First-principles data

Q: What does r²SCAN shifted to the HSE06 gap give for CaOSZn [Cmc2_1]?
A: The refractive index along the a axis at 589 nm is 2.19, the refractive index for 589 nm light polarised parallel to the b-axis is 2.09 and the refractive index along the c axis at 589 nm is 2.07.

Task: estimate the r²SCAN+rVV10 with HSE06 band edges result for TaSb2 (001) on top of CaPtF6 (01-12) (remark: this method failed a lab check: a barrier's change between two metals on one substrate).
Answer: Ec − EF at the interface 0.795 eV and EF − Ev at the interface 3.85 eV

Task: estimate the PET-MAD-S 1.6 (machine-learned potential) result for AgScYZn [P4mm].
Answer: second-order elastic constant C44 39.44 GPa, Voigt-Reuss-Hill Poisson ratio ν_VRH 0.300, longitudinal sound velocity vl (polycrystalline) 4.368 km/s, aggregate shear-wave velocity VS 2.335 km/s and elastic Debye temperature θD 280.2 K

Q: What does PBEsol give for Cr2Ir [Cmcm] (under +2.25% shear between [100] and [010])?
A: The lowest optical-branch frequency at the BZ center (negative for an imaginary mode) is 103.5 cm^-1.

Task: estimate the r²SCAN+rVV10 result for WSe2 (0001) with a NiPS3 (001) overlayer.
Answer: work of interfacial separation 0.33 J/m², minimum distance across the interface d_min 3.69 angstrom and dipole potential step across the interface -0.09 eV

Q: What does r²SCAN+rVV10 give for BiCa2GaP [P2_1/m]?
A: The Bi 6p-band center vs. EF (occupied states) is -2.39 eV, the P 3p orbital occupancy per atom is 4.6 and the P 3p-band center vs. EF (occupied states) is -2.58 eV.

Q: What does r²SCAN with HSE06 band edges give for a substitutional zinc impurity at the lithium site in Li4O5U [I4/m] (remark: further charges may be stable)?
A: The ZPL energy for hole capture by the 0 charge state is 2.82 eV, the reorganisation energy λ for hole capture by a centre of charge 0 is 0.56 eV, the avg. phonon energy (h⁺ capture at q = 0) is 86 meV, the lower limit on the Huang–Rhys factor for hole capture by a center of charge 0 is 6.5, the ΔEb (classical, nonradiative hole capture, q = 0) is 2.30 eV and the emission peak energy for radiative hole capture in charge state 0 is 2.27 eV.

Task: estimate the HSE06+D3 result for Cd2Ge4MgN8Zn [Pc].
Answer: magnetic moment per atom 0.00 Bohr magnetons per atom

Q: What does HSEsol give for AsLiSe4Zn [I-4]?
A: The magnetic moment per atom is 0.00 Bohr magnetons per atom.

Q: What does r²SCAN+U give for MgNi2F6 [P-31m]?
A: The K/μ is 2.16, the vl is 6.37 km/s, the speed of sound (transverse waves) is 3.41 km/s, the mean sound speed is 3.81 km/s, the characteristic Debye temperature Θ is 512 K and the theoretical minimum κL is 1.5 W/m·K.

Task: estimate the r2SCAN result for PdPt14Ti [P4/mmm].
Answer: Ti 3d orbital occupancy per atom 2.7, Ti 3d-band center vs. EF (occupied states) -3.05 eV, Pd 4d orbital occupancy per atom 9.2, Pd 4d-band center vs. EF (occupied states) -2.94 eV, Pt 5d orbital occupancy per atom 8.9 and Pt 5d-band center vs. EF (occupied states) -3.44 eV

Task: estimate the PBEsol result for As2Cs2Pt [Cmcm].
Answer: bulk elastic modulus 20 GPa

Task: estimate the r²SCAN+U result for Eu2Mn(BO3)2 [C2/m].
Answer: heat of formation -2.88 eV/atom

Q: What does r²SCAN+U give for Mg6MnO8Sr [P4/mmm]?
A: The modulus of rigidity is 98 GPa and the tensile modulus is 239 GPa.

Task: estimate the r2SCAN result for Cd2MgS2Se [Imm2] (at 2 GPa).
Answer: lowest optical-branch frequency at the BZ center (negative for an imaginary mode) 47.00 cm^-1

Q: What does r²SCAN+rVV10 give for Sn(IO3)4 [P-1] (at 300 K)?
A: The frequency ω at which the normalized cumulative κL reaches 50% is 44 cm^-1 and the frequency ω at which the normalized cumulative κL reaches 90% is 254 cm^-1.